Simulation summary

crystal, symmetry, functional, result
SbGaO3, Pnma, PET-OMat-S (machine-learned potential), unit cell volume 236.2 Å³; number of formula units Z 4
Ta3Si2N6, R-3m, r2SCAN+D4, volume of the unit cell (hexagonal axes) 347.2 Å³; number of atoms in the cell 33
Ca3InN, Pm-3m, rev-vdW-DF2, conventional cell volume (Z = 1) 118.0 Å³; volume per atom 23.60 Å³
SrPd2Sn2, P4/nmm, HSE06 hybrid DFT, volume of the conventional unit cell 232.9 Å³; number of formula units Z 2
MnRhTe, F-43m, DFT (PBE), unit-cell volume (Z = 4) 232.9 Å³; volume per atom 19.41 Å³
Hg4ZnS4Se, R3m, MACE-MPA-0 (machine-learned potential), "unit cell volume (hexagonal axes, 30 atoms) 793.2 Å³; volume per atom 26.44 Å³"
Mg2Sn3S4Se, Imm2, DFT-LDA, cell volume (20 atoms) 431.2 Å³
LuZnPO, R-3m, r2SCAN meta-GGA, "unit cell volume (hexagonal axes, 24 atoms) 379.3 Å³; volume per atom 15.80 Å³"
NiAs-type CoSb, -, r2SCAN meta-GGA, conventional cell volume (Z = 2) 65.99 Å³; volume per atom 16.50 Å³
Mg2PtLi, P6_3/mmc, DFT (PBEsol), volume of the unit cell (8 atoms) 139.8 Å³
C2Cl16Si6, P-1, rVV10, conventional cell volume (Z = 1) 578.8 Å³
Ta5Re, P4/mmm, DFT (PBEsol), volume of the unit cell (Z = 1) 102.2 Å³